First-principles data

DFT-LDA gives ZnIr₂Co [P4mm] a total magnetic moment of 0.32 μB per formula unit.
r2SCAN+rVV10 predicts that Al₇InSb₈ [C2] has a total magnetic moment of 0.00 μB/formula unit.
r2SCAN meta-GGA gives CoMn₂AsN [I4/mcm] a net magnetic moment of 0.00 μB/formula unit.
HSE06 hybrid DFT gives scheelite-type dysprosium vanadate (remark: other calculations of this phase find no net moment) a net magnetic moment of 5.00 μB per formula unit.
AM05 predicts that Zn2VSe4 [I-4] (remark: another spin order may be lower) has a total spin moment of 1.00 μB per formula unit.
r2SCAN meta-GGA gives Zr₃La₂O₉ [P-1] a net magnetic moment of 0.00 μB/formula unit.
GGA-PBEsol gives Fe₂YGe₂ [I4/mmm] a net moment per formula unit of 0.00 μB.
rVV10+SOC predicts that CsOsBr6 [R-3m] (remark: another spin order may be lower) has a magnetic moment of 2.72 μB/formula unit.